{"formula": "MoW", "sg": "No. 65", "xc": "r²SCAN", "number of electrons in occupied 5d states per W atom": 4.9, "occupied W 5d band center relative to the Fermi level [eV]": -3.15, "number of electrons in occupied 4d states per Mo atom": 5.2, "occupied Mo 4d band center relative to the Fermi level [eV]": -3.08}
{"formula": "MgCrIn5", "sg": "P4/mmm", "xc": "r²SCAN", "number of electrons in occupied 3d states per Cr atom": 5.0, "occupied Cr 3d band center relative to the Fermi level [eV]": -2.01, "number of electrons in occupied 5s states per In atom": 1.2, "occupied In 5s band center relative to the Fermi level [eV]": -5.34, "number of electrons in occupied 5p states per In atom": 2.1, "occupied In 5p band center relative to the Fermi level [eV]": -3.31}
{"formula": "C18H11N3O2", "sg": "P1", "xc": "r2SCAN+rVV10", "number of electrons in occupied 2p states per C atom": 2.7, "DOS-weighted average of E − E_VBM over occupied C 2p states [eV]": -5.29, "number of electrons in occupied 1s states per H atom": 0.7, "DOS-weighted average of E − E_VBM over occupied H 1s states [eV]": -6.13, "number of electrons in occupied 2p states per O atom": 4.4, "DOS-weighted average of E − E_VBM over occupied O 2p states [eV]": -4.23}
{"formula": "ScAgSrSe2S", "sg": "No. 63", "xc": "r²SCAN", "number of electrons in occupied 4d states per Ag atom": 9.7, "DOS-weighted average of E − E_VBM over occupied Ag 4d states [eV]": -4.19, "number of electrons in occupied 3d states per Sc atom": 1.6, "number of electrons in occupied 4p states per Se atom": 5.0, "DOS-weighted average of E − E_VBM over occupied Se 4p states [eV]": -2.40, "number of electrons in occupied 3p states per S atom": 5.1}
{"formula": "BaAl3Ge", "sg": "I4mm", "xc": "r²SCAN", "number of electrons in occupied 4p states per Ge atom": 3.2, "occupied Ge 4p band center relative to the Fermi level [eV]": -3.38}
{"formula": "LaTl3Sb2Se6", "sg": "No. 12", "xc": "r2SCAN+rVV10", "number of electrons in occupied 6s states per Tl atom": 1.9, "DOS-weighted average of E − E_VBM over occupied Tl 6s states [eV]": -4.62, "number of electrons in occupied 6p states per Tl atom": 1.0, "number of electrons in occupied 5d states per La atom": 1.8, "number of electrons in occupied 4f states per La atom": 0.2, "DOS-weighted average of E − E_VBM over occupied La 4f states [eV]": -1.41}
{"formula": "MgZr2Ga9", "sg": "P4/mmm", "xc": "r²SCAN", "number of electrons in occupied 4d states per Zr atom": 3.3, "occupied Zr 4d band center relative to the Fermi level [eV]": -2.78, "number of electrons in occupied 4s states per Ga atom": 1.1, "occupied Ga 4s band center relative to the Fermi level [eV]": -6.36, "number of electrons in occupied 4p states per Ga atom": 2.1, "occupied Ga 4p band center relative to the Fermi level [eV]": -4.06}
{"formula": "Ba2HCl3", "sg": "No. 72", "xc": "r2SCAN+rVV10", "number of electrons in occupied 5p states per Ba atom": 6.0, "DOS-weighted average of E − E_VBM over occupied Ba 5p states [eV]": -11.37, "number of electrons in occupied 1s states per H atom": 1.7, "DOS-weighted average of E − E_VBM over occupied H 1s states [eV]": -0.19, "number of electrons in occupied 3p states per Cl atom": 5.8, "DOS-weighted average of E − E_VBM over occupied Cl 3p states [eV]": -2.23}
{"formula": "Zn5Ni2Sc4", "sg": "No. 10", "xc": "r²SCAN", "number of electrons in occupied 3d states per Sc atom": 2.1, "occupied Sc 3d band center relative to the Fermi level [eV]": -1.81, "number of electrons in occupied 3d states per Ni atom": 8.9, "occupied Ni 3d band center relative to the Fermi level [eV]": -2.18, "number of electrons in occupied 3d states per Zn atom": 10, "occupied Zn 3d band center relative to the Fermi level [eV]": -7.32}
{"formula": "In4La3Ba", "sg": "No. 51", "xc": "r²SCAN", "number of electrons in occupied 5p states per Ba atom": 5.9, "occupied Ba 5p band center relative to the Fermi level [eV]": -13.86, "number of electrons in occupied 5d states per La atom": 2.2, "occupied La 5d band center relative to the Fermi level [eV]": -1.68, "number of electrons in occupied 4f states per La atom": 0.1, "occupied La 4f band center relative to the Fermi level [eV]": -0.90}
{"formula": "La12Co6Ag", "sg": "Im-3", "xc": "r²SCAN", "number of electrons in occupied 5d states per La atom": 2.3, "occupied La 5d band center relative to the Fermi level [eV]": -1.48, "number of electrons in occupied 4f states per La atom": 0.2, "occupied La 4f band center relative to the Fermi level [eV]": -1.20, "number of electrons in occupied 3d states per Co atom": 7.9, "occupied Co 3d band center relative to the Fermi level [eV]": -1.72}
{"formula": "FeSbAs", "sg": "No. 14", "xc": "r²SCAN", "number of electrons in occupied 4s states per As atom": 1.7, "occupied As 4s band center relative to the Fermi level [eV]": -11.08, "number of electrons in occupied 4p states per As atom": 3.6, "occupied As 4p band center relative to the Fermi level [eV]": -3.41}
{"formula": "U2CeRb3S6", "sg": "No. 12", "xc": "r2SCAN+rVV10", "number of electrons in occupied 4p states per Rb atom": 6.0, "DOS-weighted average of E − E_VBM over occupied Rb 4p states [eV]": -12.38, "number of electrons in occupied 5d states per Ce atom": 1.7, "number of electrons in occupied 4f states per Ce atom": 1.2, "DOS-weighted average of E − E_VBM over occupied Ce 4f states [eV]": -0.50, "number of electrons in occupied 6d states per U atom": 2.0}
{"formula": "La2IrZn", "sg": "P21/m", "xc": "r²SCAN", "number of electrons in occupied 5d states per La atom": 2.4, "occupied La 5d band center relative to the Fermi level [eV]": -2.02, "number of electrons in occupied 4f states per La atom": 0.2, "occupied La 4f band center relative to the Fermi level [eV]": -1.78, "number of electrons in occupied 5d states per Ir atom": 8.1, "occupied Ir 5d band center relative to the Fermi level [eV]": -2.47}
{"formula": "Pb4(CO3)Cl6·H2O", "sg": "No. 11", "xc": "r2SCAN+rVV10", "number of electrons in occupied 2p states per C atom": 1.4, "DOS-weighted average of E − E_VBM over occupied C 2p states [eV]": -5.95, "number of electrons in occupied 2p states per O atom": 4.8, "DOS-weighted average of E − E_VBM over occupied O 2p states [eV]": -3.62, "number of electrons in occupied 3p states per Cl atom": 5.5, "DOS-weighted average of E − E_VBM over occupied Cl 3p states [eV]": -1.61}
{"formula": "BiLaK2O4", "sg": "No. 10", "xc": "r²SCAN", "number of electrons in occupied 3p states per K atom": 5.9, "DOS-weighted average of E − E_VBM over occupied K 3p states [eV]": -13.23, "number of electrons in occupied 5d states per La atom": 1.2, "DOS-weighted average of E − E_VBM over occupied La 5d states [eV]": -2.63, "number of electrons in occupied 4f states per La atom": 0.3, "DOS-weighted average of E − E_VBM over occupied La 4f states [eV]": -1.65}